crystal & symmetry & case & method & remark & result \\
\hline
orthorhombic NiFe$_3$ & Cmmm & - & r²SCAN & - & site moments (Ni) 0.80 μB \\
ThGe2 & Cmmm & - & r²SCAN & - & elastic constant (C11) 172 GPa; elastic constant (C12) 70.7 GPa; elastic constant (C13) 54.9 GPa; elastic constant (C22) 141 GPa; elastic constant (C23) 74.7 GPa; elastic constant (C33) 140 GPa \\
GaAl5P3As3 & Pmm2 & - & GGA-PBEsol & - & hole mass (harmonic mean over directions) 0.334 m_e; shear modulus (Hill average) 43.32 GPa; Young's modulus (Hill average) 109.9 GPa; Poisson's ratio (Hill average) 0.268; Vickers hardness (empirical estimate) 6.541 GPa \\
La3YSc4O12 & Pm & - & r²SCAN & without LO-TO splitting & highest zone-center phonon frequency 668 cm-1 \\
orthorhombic Pt$_2$MgCa$_2$ & Immm & - & r²SCAN & - & unscreened plasma energy of free electrons 5.01 eV; least unscreened plasma energy over polarisations 4.16 eV; lowest plasmon 8.72 eV; plasmonic quality −ε1/ε2 at 633 nm 0.28; sunlight absorbed by an opaque piece 44 %; daylight through a 10 nm film 43 % \\
monoclinic TaBaCsSe$_4$ & P2$_1$/m & - & r²SCAN+rVV10 & - & field gradient Vzz (Cs) 3.23 ×10²¹ V/m²; field gradient's asymmetry (Cs) 0.23; quadrupole coupling size (Cs) 0.268 MHz; highest NQR line (Cs) 0.057 MHz; field gradient Vzz (Ba) -6.46 ×10²¹ V/m²; field gradient's asymmetry (Ba) 0.89 \\
rhombohedral CrMn$_3$Se$_6$ & R3 & - & r²SCAN & - & states at the Fermi level per eV per atom of its element (Mn 3d) 0.19; states at the Fermi level per eV per atom of its element (Cr 3d) 0.21; states at the Fermi level per eV per atom of its element (Se 4p) 0.33 \\
trigonal ordered Cd$_{0.5}$Hg$_{0.25}$Zn$_{0.25}$S & P3m1 & - & AM05 & - & elastic Debye temperature 218.9 K \\
tetragonal Bi$_2$Sr$_4$O & I4/mmm & holes & HSE06 + spin-orbit coupling & - & Seebeck coefficient at 900 K (doping 1e+18 per cm³) 527 μV/K; Seebeck coefficient at 900 K (doping 1e+19 per cm³) 358 μV/K; Seebeck coefficient at 900 K (doping 1e+20 per cm³) 176 μV/K; Seebeck coefficient at 900 K (doping 1e+21 per cm³) 45 μV/K \\
monoclinic MnGeOSe & P2$_1$/c & - & r²SCAN & - & net magnetic moment 0.0 μB/atom \\
cubic Zr$_3$MgN & Pm$\bar{3}$m & - & r²SCAN & - & root mean square Fermi speed 0.46 ×10⁶ m/s; coupling weighted logarithmic mean phonon energy 18 meV; coupling weighted root mean square phonon energy 26 meV; lambda times mean square phonon energy 250 meV²; phonon energy below which half of lambda lies 18 meV; highest phonon energy 64 meV \\
Zr4SnC2Sb & P-6m2 & - & r²SCAN & - & nearest neighbours (Zr–C) 2.32 Å; nearest neighbours (Zr–Sb) 3.01 Å; nearest neighbours (Zr–Sn) 3.10 Å \\
tetragonal Y$_5$Te & P4/mmm & - & r²SCAN & - & resistivity times mean free path along worst axis 40.9 ×10⁻¹⁶ Ω m² \\
tetragonal ordered BeTe$_{0.5}$S$_{0.5}$ & I$\bar{4}$2d & at 600 K & r²SCAN & - & lattice thermal conductivity within one 100 nm grain (a) 6.3 W/(m K); lattice thermal conductivity within one 100 nm grain (b) 6.3 W/(m K); lattice thermal conductivity within one 100 nm grain (c) 6.9 W/(m K) \\
cubic cerium(IV) oxide & - & +1.5% biaxial strain in the (111) plane & LAK & - & energy relative to the unstrained cell 3.380 meV/atom; mean in-plane stress, positive in tension 2.870 GPa \\
tetragonal BiCuOS (bismuth copper oxysulfide) & P4/nmm & holes & HSE06 + spin-orbit coupling & - & Seebeck coefficient at 300 K (doping 1e+18 per cm³) 635 μV/K; Seebeck coefficient at 300 K (doping 1e+19 per cm³) 438 μV/K; Seebeck coefficient at 300 K (doping 1e+20 per cm³) 247 μV/K; Seebeck coefficient at 300 K (doping 1e+21 per cm³) 99 μV/K \\